Simulation summary

Calculations on ZrNbAlC (P63mc) with r²SCAN-L yield a conventional cell volume of 126.3 Å³ and a number of formula units Z of 2.
Calculations on orthorhombic OsB$_{2}$ with DFT (PBEsol) yield a cell volume of 54.31 Å³ and a number of formula units Z of 2.
With vdW-DF-C09, we obtain for CdNbPd$_{2}$ (P4/mmm, tetragonal) a conventional cell volume of 64.68 Å³ and a number of atoms in the cell of 4.
With HSEsol, we obtain for Ca$_{2}$UO$_{5}$ (P2$_{1}$/c, monoclinic) a cell volume V of 453.4 Å³ and a number of formula units Z of 4.
Calculations on BaPd$_{4}$Ge$_{4}$ (I422, tetragonal) with DFT (r2SCAN) yield a cell volume of 364.7 Å³ and a number of atoms in the cell of 18.
With HSE06+D3, we obtain for sigma-phase Ta$_{2}$Al a volume of the conventional unit cell (30 atoms) of 488.1 Å³.
Calculations on Ir4Bi3SbSe4 (R3) with hybrid DFT (HSE06) yield a volume of the conventional unit cell (hexagonal axes) of 741.8 Å³ and a number of formula units Z of 3.
With DFT (r2SCAN), we obtain for Lu$_{5}$BiSe$_{4}$ (Immm, orthorhombic) a cell volume (20 atoms) of 472.0 Å³.
With DFT (PBEsol), we obtain for Y$_{8}$P$_{4}$TeSe$_{3}$ (Imm2, orthorhombic) a cell volume of 747.6 Å³ and a number of formula units Z of 2.
Calculations on FeCo$_{3}$Ge (Cmcm, orthorhombic) with DFT (r2SCAN) yield a unit-cell volume of 229.0 Å³ and a number of atoms in the cell of 20.
Calculations on CsCl-type MgRh (Pm-3m, cubic) with DFT (PBEsol) yield a unit cell volume of 29.33 Å³ and a number of formula units Z of 1.
Calculations on FeZrO$_{4}$ (P2$_{1}$/c, monoclinic) with r²SCAN+U yield a unit cell volume (Z = 12) of 789.1 Å³.
Calculations on V$_{2}$HfSi (Fm-3m, cubic) with MACE-MPA-0 (machine-learned potential) yield a volume of the conventional unit cell of 238.4 Å³ and a number of formula units Z of 4.
Calculations on MgInGa$_{4}$Se$_{8}$ (F-43m, cubic) with MACE-MPA-0 (machine-learned potential) yield a unit cell volume (Z = 4) of 1357 Å³.
With DFT (PBE), we obtain for Zr$_{4}$Mo$_{2}$ON (P-3m1, trigonal) a unit cell volume (8 atoms) of 128.5 Å³.
With TM, we obtain for W$_{2}$TiAl (P4$_{2}$/mmc, tetragonal) a unit cell volume (Z = 2) of 123.8 Å³.
With DFT (r2SCAN), we obtain for Zn$_{3}$BeS$_{4}$ (R3m, rhombohedral) a unit cell volume (hexagonal axes) of 439.2 Å³, a number of formula units Z of 3 and a volume per atom of 18.30 Å³.
With DFT (PBEsol), we obtain for ordered AgAl0.25In0.25Ga0.5S2 (C2/m) a unit cell volume of 663.0 Å³ and a number of atoms in the cell of 32.
With PET-OMat-S (machine-learned potential), we obtain for Pb4TeSe3 (Pm-3m) a volume of the conventional unit cell of 251.7 Å³, a number of formula units Z of 1 and a volume per atom of 31.46 Å³.
Calculations on Ba$_{2}$LaBiO$_{6}$ (Fm-3m, cubic) with r²SCAN+rVV10 yield a volume of the unit cell of 684.1 Å³ and a number of formula units Z of 4.
With DFT (r2SCAN), we obtain for Ba$_{3}$Hf$_{2}$PbO$_{9}$ (P-3m1, trigonal) a volume of the unit cell (15 atoms) of 223.9 Å³ and a volume per atom of 14.93 Å³.
With DFT (PBE), we obtain for Zr$_{2}$TiNbSi$_{4}$ (Pm, monoclinic) a cell volume of 132.0 Å³ and a number of atoms in the cell of 8.
Calculations on Pd2Si (P-62m) with BEEF-vdW yield a volume of the unit cell (Z = 3) of 131.5 Å³ and a volume per atom of 14.62 Å³.
With DFT (PBE), we obtain for anti-Ruddlesden-Popper Na$_{4}$OI$_{2}$ a volume of the unit cell (Z = 2) of 357.6 Å³ and a volume per atom of 25.54 Å³.
Calculations on Ti$_{2}$Ru$_{5}$Ir (Amm2, orthorhombic) with PET-MAD-S 1.6 (machine-learned potential) yield a volume of the conventional unit cell of 226.5 Å³, a number of atoms in the cell of 16 and a volume per atom of 14.15 Å³.
Calculations on LiBa$_{2}$GaSe$_{4}$ (P2$_{1}$/m, monoclinic) with r²SCAN+rVV10 yield a volume of the unit cell (16 atoms) of 447.2 Å³.
With rVV10, we obtain for C$_{7}$H$_{10}$Se$_{5}$ (P1, triclinic) a unit-cell volume (Z = 1) of 286.1 Å³.
Calculations on InGaS$_{2}$ (P2$_{1}$/m, monoclinic) with PET-OMAD-S (machine-learned potential) yield a unit-cell volume of 213.9 Å³ and a number of formula units Z of 2.
Calculations on Sc$_{2}$Ge$_{2}$Te$_{5}$ (P-3m1, trigonal) with r²SCAN+rVV10 yield a cell volume V (9 atoms) of 256.5 Å³.
With DFT (r2SCAN), we obtain for ScAuGe (P6$_{3}$mc, hexagonal) a conventional cell volume of 112.0 Å³ and a number of atoms in the cell of 6.
Calculations on WPtNi2 (I-4m2) with r²SCAN+rVV10 yield a volume of the conventional unit cell of 101.9 Å³, a number of atoms in the cell of 8 and a volume per atom of 12.74 Å³.
With PW91, we obtain for HfNbCN (P3m1, trigonal) a unit cell volume (4 atoms) of 46.48 Å³ and a volume per atom of 11.62 Å³.